| compound | symmetry | functional | calculated onset above band gap [eV] | onset of direct absorption at 10 per μm [eV] | direct absorption at 589 nm [per μm] | efficiency of an ideal solar cell 0.5 μm thick by direct absorption [%] |
|---|---|---|---|---|---|---|
| Nb6Mn3O11 | P-3m1 | r2SCAN+U shifted to the HSE06 gap | 0.39 | 2.66 | 3.3 | 19.8 |
| PuY2Li3Se6 | C2/m | r2SCAN shifted to the HSE06 gap | 0.38 | 3.64 | 0.00 | 6.9 |
| Rb3Cd2CrCl9 | C2/m | r2SCAN+U+rVV10 shifted to the HSE06 gap | 0.15 | 5.07 | 0.00 | 14.5 |
| Pu2YRb3Te6 | C2/m | r2SCAN+rVV10 shifted to the HSE06 gap | 0.32 | 3.12 | 0.081 | 14.3 |
| BiThLiS | P4/nmm | r2SCAN shifted to the HSE06 gap | 0.53 | 1.64 | 30 | 12.6 |
| BiSI (bismuth sulfoiodide) | P2_1/m | r2SCAN+rVV10 shifted to the HSE06 gap | 0.38 | 2.89 | 0.00 | 10.4 |
| ThAgLiSe3 | Cmcm | r2SCAN+rVV10 shifted to the HSE06 gap | 0.38 | 3.22 | 0.00 | 6.4 |
| NbCs3F6 | P-1 | r2SCAN shifted to the HSE06 gap | 1.87 | 8.57 | 0.00 | 1.2 |
| C18H14N2O | C2/c | r2SCAN+rVV10 shifted to the HSE06 gap | 0.03 | 2.77 | 0.00 | 9.2 |
| C15H14F2N2Si | P-1 | r2SCAN+rVV10 shifted to the HSE06 gap | 0.04 | 2.89 | 0.00 | 9.0 |
| PdK2Sb2 | Cmcm | r2SCAN+rVV10 shifted to the HSE06 gap | 0.41 | 1.67 | 46 | 21.4 |
| YPS | Pnma | r2SCAN shifted to the HSE06 gap | 0.05 | 2.65 | 6.3 | 23.1 |